Simulation summary

compound & symmetry & theory & absolute difference between majority- and minority-spin VBM energies [eV] & spin splitting between the conduction band edges [eV] \\
\hline
Cr$_3$Zn$_2$O$_8$ & P$\bar{1}$, triclinic & r²SCAN+U & 0.95 & 1.79 \\
Sn$_2$CrF$_6$ & C2/c, monoclinic & r²SCAN+U+rVV10 & 1.67 & 0.39 \\
HgFePuO6 & P-31c & r²SCAN+U & 0.15 & 0.33 \\
PuAcNa$_2$Se$_4$ & P2/m, monoclinic & r²SCAN+rVV10 & 1.09 & 0.96 \\
C$_{14}$H$_{12}$CuN$_6$NiO$_2$ & C2/c, monoclinic & r²SCAN+rVV10 & 0.00 & 0.64 \\
Pu$_3$K$_4$SbTe$_8$ & R$\bar{3}$m, rhombohedral & r²SCAN+rVV10 & 0.48 & 0.59 \\
Mg30NiVO32 & P4/mmm & r²SCAN+U & 3.02 & 0.82 \\
Cs2UIBr5 & I4mm & r²SCAN+U & 0.50 & 1.01 \\
magnetoplumbite-type Fe$_{12}$LaO$_{19}$ & - & r²SCAN+U & 1.18 & 0.53 \\
EuCsO$_2$ & P6$_3$/mmc, hexagonal & DFT (r2SCAN) & 1.30 & 2.19 \\
HfCr$_2$MnS$_6$ & R3, rhombohedral & DFT (r2SCAN) & 0.51 & 0.57 \\
cubic MnRb$_2$F$_6$ & - & r²SCAN+U & 0.26 & 0.69 \\
CuCs$_2$Cl$_4$ & Pnma, orthorhombic & r²SCAN+U+rVV10 & 0.05 & 0.06 \\
orthorhombic USn2Se4 & Pbam & r²SCAN+rVV10 & 0.34 & 0.48 \\
IrTlRb$_2$O$_4$ & I$\bar{4}$m2, tetragonal & DFT (r2SCAN) & 1.03 & 0.43 \\
CrNbVO6 & P42nm & r²SCAN+U & 0.75 & 0.84 \\
C$_{16}$H$_{40}$CuN$_{14}$ & I4/m, tetragonal & r²SCAN+rVV10 & 0.62 & 2.66 \\
YbCd$_4$O$_{10}$B$_3$ & Cm, monoclinic & DFT (r2SCAN) & 0.01 & 1.81 \\
VNd$_7$O$_4$Se$_8$ & Pbam, orthorhombic & DFT (r2SCAN) & 0.81 & 0.39 \\
CrHfVO6 & P42nm & r²SCAN+U & 0.54 & 0.47 \\
Eu2SiS4 & P21/m & DFT (r2SCAN) & 2.49 & 0.48 \\
Ga$_2$GeV$_{12}$S$_{24}$ & Imm2, orthorhombic & DFT (r2SCAN) & 0.24 & 0.27 \\
CeSc$_3$B$_4$O$_{12}$ & R32, rhombohedral & r²SCAN+U & 1.84 & 0.82 \\
Nd$_2$CeRb$_3$Se$_6$ & C2/m, monoclinic & r²SCAN+rVV10 & 1.43 & 0.05 \\